First-principles data

r2SCAN+U+rVV10 run on MnIrBr6 [P-31m] finished: maximum ρλ over the transport axes = 90.6 ×10⁻¹⁶ Ω m², spin polarization P of the electric current = 100 %